Calculated properties

DFT-r2SCAN gives CaWO4 (P2/c) a unit cell volume of 152.6 Å³, a number of formula units Z of 2 and a volume per atom of 12.72 Å³. r²SCAN+rVV10 gives CsAcTe2 (P63/mmc) a unit cell volume of 365.2 Å³ and a number of atoms in the cell of 8. MACE-MPA-0 (machine-learned potential) predicts that HfTi2Re (Immm) has a volume of the conventional unit cell (Z = 2) of 138.6 Å³. DFT-PBE gives RhNiGa9 (Pc) a unit cell volume (Z = 2) of 363.7 Å³. HISS gives RhPt3 (Pm-3m) a unit cell volume of 58.36 Å³ and a number of formula units Z of 1. DFT-PBEsol gives TiPbCSn (P3m1) a unit cell volume of 163.5 Å³ and a number of atoms in the cell of 8. DFT-PBEsol gives SrPdSi3 (I4mm) a volume of the unit cell (10 atoms) of 181.9 Å³. SevenNet-l3i5 (machine-learned potential) gives Ti2VMoC4 (R3m) a unit-cell volume (hexagonal axes) of 238.8 Å³ and a number of atoms in the cell of 24. MACE-MPA-0 (machine-learned potential) predicts that Lu2FeZnO6 (R-3) has a volume of the conventional unit cell (hexagonal axes, Z = 3) of 353.3 Å³. DFT-PBEsol predicts that orthorhombic EuF3 has a unit cell volume (Z = 4) of 200.8 Å³ and a volume per atom of 12.55 Å³. DFT-PBEsol gives ZrCuSn2 (P4/nmm) a cell volume V of 156.3 Å³ and a number of atoms in the cell of 8. rVV10 gives C10H2Cl2O2S2 (P21/c) a unit cell volume (72 atoms) of 990.4 Å³.